With r²SCAN with HSE06 band edges, we obtain for a substitutional F impurity at the O site in ordered Hf$_{0.5}$Zr$_{0.5}$O$_2$ in No. 115 (2g (0, 0.5, 0.2), in the defect's most favourable growth limit) (remark: further charges may be stable) a formation energy (E$_F$ = E$_g$/2) of -1.61 eV.

With r²SCAN+rVV10 with HSE06 band edges, we obtain for a substitutional F impurity at the Te site in rhombohedral AsInTeZn in No. 160 (under the most favorable growth conditions for the defect) (remark: further charges may be stable) a formation energy (E$_F$ = E$_g$/2) of 1.34 eV.

With r²SCAN with HSE06 band edges, we obtain for a vacancy on the Al sublattice in trigonal Al$_3$Ge$_2$O$_{14}$SbSr$_3$ in No. 150 (under the most favorable growth conditions for the defect) a formation energy (E$_F$ = E$_g$/2) of 4.73 eV.

Calculations on a substitutional Ti impurity at the Ta site in orthorhombic LaO$_9$Ta$_3$ in No. 62 (lattice site 4a (0 0 0), growth environment most favourable for its incorporation) with r²SCAN with HSE06 band edges (remark: further charges may be stable) yield a formation energy (E$_F$ = E$_g$/2) of 0.23 eV.

Calculations on a Zn antisite on the La site in monoclinic La$_2$O$_6$PdZn in No. 14 (μ$_i$ fixed by the host's decomposition phases) with r²SCAN with HSE06 band edges yield a formation energy (E$_F$ = E$_g$/2) of 2.25 eV.

With r²SCAN with HSE06 band edges, we obtain for a substitutional Cl impurity at the C site in monoclinic boron carbide in No. 8 (lattice site 2a (0.57 0 0.92), growth environment most favourable for its incorporation) (remark: further charges may be stable) a formation energy (E$_F$ = E$_g$/2) of 7.64 eV.

Calculations on a substitutional Al impurity at the Zn site in rhombohedral ordered ZnSe$_{0.75}$S$_{0.25}$ in No. 160 (lattice site 3a (0 0 0), growth environment most favourable for its incorporation) with r²SCAN with HSE06 band edges yield a formation energy (E$_F$ = E$_g$/2) of -0.16 eV.

Calculations on Br on Se's site in As2Se3 in P-1 (site 2i at 0.32 0.78 0.89, in the growth that favours it most) with r²SCAN+rVV10 with HSE06 band edges yield a formation energy (E$_F$ = E$_g$/2) of 1.45 eV.

Calculations on P on S's site in InS in Pnnm (in the growth that favours it most) with r²SCAN with HSE06 band edges (remark: further charges may be stable) yield a formation energy (E$_F$ = E$_g$/2) of 1.15 eV.

Calculations on F on Se's site in Mg4TeSe3 in R3m (site 3a at 0 0 0.81, in the growth that favours it most) with r²SCAN+rVV10 with HSE06 band edges yield a formation energy (E$_F$ = E$_g$/2) of 1.47 eV.

With r²SCAN with HSE06 band edges, we obtain for a substitutional Zn impurity at the Cu site in kesterite copper magnesium tin selenide (lattice site 2a (0 0 0), growth environment most favourable for its incorporation) a formation energy (E$_F$ = E$_g$/2) of 0.19 eV.

With r²SCAN with HSE06 band edges, we obtain for a substitutional F impurity at the S site in wurtzite-stannite copper cadmium germanium sulfide in No. 31 (lattice site 2a (0 0.35 0.9), growth environment most favourable for its incorporation) a formation energy (E$_F$ = E$_g$/2) of 1.22 eV.

Calculations on an interstitial Li atom in monoclinic strontium selenite in No. 14 (under the most favorable growth conditions for the defect) with r²SCAN+rVV10 with HSE06 band edges (remark: further charges may be stable) yield a formation energy (E$_F$ = E$_g$/2) of 1.70 eV.

With r²SCAN with HSE06 band edges, we obtain for an interstitial H atom in orthorhombic BeO$_3$Zn$_2$ in No. 44 (under the most favorable growth conditions for the defect) a formation energy (E$_F$ = E$_g$/2) of 0.44 eV.

Calculations on a substitutional Mg impurity at the Na site in rhombohedral ClF$_6$Na$_3$Sn$_2$ in No. 167 (6b site (0, 0, 0), under growth conditions most favorable to the defect) with r²SCAN with HSE06 band edges yield a formation energy (E$_F$ = E$_g$/2) of 0.36 eV.

With r²SCAN with HSE06 band edges, we obtain for vanadium on the Ho site in monoclinic CHo2N6Si4 in #14 (4e site at (0.16, 0.09, 0.42), most favorable growth conditions for the defect) a formation energy (E$_F$ = E$_g$/2) of 2.10 eV.

Calculations on a vacancy on the Zn sublattice in trigonal CaSb$_2$Zn$_2$ in No. 164 (under the most favorable growth conditions for the defect) with r²SCAN+rVV10 with HSE06 band edges yield a formation energy (E$_F$ = E$_g$/2) of 0.15 eV.

Calculations on an Al antisite on the La site in orthorhombic LAO in No. 63 (lattice site 8e (0.33, 0, 0), growth environment where the defect forms most readily) with r²SCAN with HSE06 band edges yield a formation energy (E$_F$ = E$_g$/2) of 2.94 eV.

Calculations on O on P's site in chalcopyrite ZnGeP2 in I-42d (in the growth that favours it most) with r²SCAN with HSE06 band edges yield a formation energy (E$_F$ = E$_g$/2) of 2.06 eV.

Calculations on the O self-interstitial in triclinic potassium orthostannate in No. 2 (under the most favorable growth conditions for the defect) with r²SCAN with HSE06 band edges yield a formation energy (E$_F$ = E$_g$/2) of 1.48 eV.

With r²SCAN with HSE06 band edges, we obtain for an interstitial H atom in rhombohedral As$_2$Ru$_3$Ti$_2$ in No. 160 (under the most favorable growth conditions for the defect) a formation energy (E$_F$ = E$_g$/2) of 1.73 eV.

Calculations on a vacancy on the Cu sublattice in delafossite CuO$_2$Rh (under the most favorable growth conditions for the defect) with r²SCAN with HSE06 band edges (remark: further charges may be stable) yield a formation energy (E$_F$ = E$_g$/2) of 0.59 eV.

Calculations on Ta on In's site in wolframite InTaO4 in P2/c (in the growth that favours it most) with r²SCAN with HSE06 band edges yield a formation energy (E$_F$ = E$_g$/2) of -1.68 eV.

With r²SCAN+rVV10 with HSE06 band edges, we obtain for N on Se's site in Ag2CdSnSeS3 in Cm (in the growth that favours it most) a formation energy (E$_F$ = E$_g$/2) of 3.60 eV.

Calculations on the Ho self-interstitial in monoclinic Ho$_3$S$_6$Tb in No. 11 (under the most favorable growth conditions for the defect) with r²SCAN with HSE06 band edges (remark: further charges may be stable) yield a formation energy (E$_F$ = E$_g$/2) of -0.47 eV.

With r²SCAN+rVV10 with HSE06 band edges, we obtain for a substitutional Cr impurity at the Li site in trigonal Br$_6$CaLiY in No. 163 (under the most favorable growth conditions for the defect) a formation energy (E$_F$ = E$_g$/2) of 0.42 eV.

Calculations on a La antisite on the Mo site in rhombohedral La$_6$MoO$_{12}$ in No. 148 (under the most favorable growth conditions for the defect) with r²SCAN with HSE06 band edges (remark: further charges may be stable) yield a formation energy (E$_F$ = E$_g$/2) of 0.75 eV.

Calculations on a vacancy on the W sublattice in 3R-tungsten diselenide in No. 160 (under the most favorable growth conditions for the defect) with r²SCAN+rVV10 with HSE06 band edges (remark: further charges may be stable) yield a formation energy (E$_F$ = E$_g$/2) of 3.21 eV.

Calculations on a vacancy on the Ba sublattice in triclinic BaO$_{21}$V$_8$ in No. 2 (under the most favorable growth conditions for the defect) with r²SCAN with HSE06 band edges (remark: further charges may be stable) yield a formation energy (E$_F$ = E$_g$/2) of 3.75 eV.

With r²SCAN+rVV10 with HSE06 band edges, we obtain for a substitutional Nb impurity at the Mo site in hexagonal MoS$_2$Se$_2$W in No. 187 (under the most favorable growth conditions for the defect) a formation energy (E$_F$ = E$_g$/2) of 0.21 eV.

With r²SCAN with HSE06 band edges, we obtain for a substitutional F impurity at the Se site in trigonal BaO$_2$Se$_2$SrZn$_2$ in No. 156 (lattice site 1a (0 0 0.7), growth environment most favourable for its incorporation) (remark: further charges may be stable) a formation energy (E$_F$ = E$_g$/2) of 1.36 eV.

Calculations on a substitutional Fe impurity at the C site in 3C-silicon carbide (under the most favorable growth conditions for the defect) with r²SCAN with HSE06 band edges yield a formation energy (E$_F$ = E$_g$/2) of 4.94 eV.